Computed values

Q: What does r2SCAN+rVV10 give for UV2O7(SeO3) (P-1)?
A: The net magnetic moment is 0.00 μB/formula unit.

Q: What does SCAN give for Cu2 O6 Si1 Sn1 (Pmm2) (remark: not the ground state)?
A: The net magnetic moment is 2.0 μB/formula unit.

Task: estimate the DFT-PBE result for Pt3NiAl2 (Pmma).
Answer: net magnetic moment 0.00 μB/formula unit

Q: What does DFT-r2SCAN give for Bi4 Pd1 Rh1 (Cm)?
A: The net magnetic moment is 0.00 μB/formula unit.

Q: What does DFT-r2SCAN give for Co1 Ni1 (Cm)?
A: The net magnetic moment is 2.59 μB/formula unit.

Task: estimate the DFT-r2SCAN result for B3 C1 Hf3 (Cmcm).
Answer: net magnetic moment 0.00 μB/formula unit

Q: What does DFT-HSE06 give for Cr7 Fe3 O16 (P1)?
A: The net magnetic moment is 14.00 μB/formula unit.

Q: What does DFT-r2SCAN give for N4 O1 Ti5 (I4/mmm)?
A: The net magnetic moment is 0.00 μB/formula unit.

Task: estimate the r2SCAN+U+rVV10 result for BiTiO3 (Ima2).
Answer: net magnetic moment 0.00 μB/formula unit

Q: What does DFT-HSE06 give for SrLu2O4 (strontium lutetium oxide) (Cmcm)?
A: The net magnetic moment is 0.00 μB/formula unit.

Q: What does PBE+U give for F6 V1 Zr1 (Fm-3m) (remark: other calculations of this phase find no net moment)?
A: The net magnetic moment is 3.00 μB/formula unit.

Q: What does r2SCAN+rVV10 give for VPO4·H2O (C2/c)?
A: The net magnetic moment is 2.00 μB/formula unit.

Task: estimate the DFT-HSE06 result for Ba2 Cr1 K1 O8 P1 (R3m).
Answer: net magnetic moment 0.00 μB/formula unit

Task: estimate the DFT-PBE result for Co2 Ni1 Pt1 (Pmmm) (remark: another spin order may be lower).
Answer: net magnetic moment 4.65 μB/formula unit

Q: What does DFT-r2SCAN give for CdZrO3 (Pnma)?
A: The net magnetic moment is 0.00 μB/formula unit.

Q: What does DFT-r2SCAN give for CrB-type scandium monosilicide?
A: The net magnetic moment is 0.00 μB/formula unit.

Task: estimate the AM05 result for Cu4 Hg5 Mn1 (P4/mmm) (remark: another spin order may be lower).
Answer: net magnetic moment 3.93 μB/formula unit

Task: estimate the DFT-HSE06 result for O6 Pb1 Ru2 Sr1 (Imm2) (remark: another spin order may be lower).
Answer: net magnetic moment 4.0 μB/formula unit

Task: estimate the DFT-r2SCAN result for Ga1 N2 Ti1 (P3m1) (remark: the magnetic order is undecided).
Answer: net magnetic moment 0.02 μB/formula unit

Q: What does DFT-r2SCAN give for As1 Cr1 Mn1 Ru1 (F-43m) (remark: another spin order may be lower)?
A: The net magnetic moment is 7.95 μB/formula unit.

Task: estimate the r2SCAN+rVV10 result for O10 P1 V3 (P-4).
Answer: net magnetic moment 0.00 μB/formula unit

Task: estimate the DFT-PBE result for MgHfPt2Sb2 (I-42d).
Answer: net magnetic moment 0.00 μB/formula unit

Q: What does r2SCAN+U give for Cr1 Nb1 O6 Ti1 (P42nm)?
A: The net magnetic moment is 0.00 μB/formula unit.

Q: What does DFT-PBEsol give for Co1 F5 Lu1 (C2/c) (remark: another spin order may be lower)?
A: The net magnetic moment is 3.00 μB/formula unit.

Task: estimate the SCAN result for Cs4CdFeF8 (Cmmm) (remark: another spin order may be lower).
Answer: net magnetic moment 4.00 μB/formula unit

Task: estimate the DFT-r2SCAN result for CrO3 (chromium(VI) oxide) (Pm-3m) (remark: not the ground state).
Answer: net magnetic moment 0.00 μB/formula unit

Q: What does DFT-PBE give for Al1 Cs1 F6 V1 (Imma)?
A: The net magnetic moment is 3.00 μB/formula unit.

Q: What does DFT-r2SCAN give for Ba5GeTa36O96 (C2)?
A: The net magnetic moment is 0.00 μB/formula unit.

Q: What does DFT (LDA) give for Zr2VN3 (Immm) (remark: other calculations of this phase find no net moment)?
A: The net magnetic moment is 1.27 μB/formula unit.

Task: estimate the DFT-r2SCAN result for Co6RhPt (P4/mmm).
Answer: net magnetic moment 13.29 μB/formula unit

Task: estimate the r2SCAN+rVV10 result for P2 Sr1 (P21/m).
Answer: net magnetic moment 0.00 μB/formula unit

Task: estimate the revTPSS result for Ti4MoC5 (R-3m).
Answer: net magnetic moment 0.00 μB/formula unit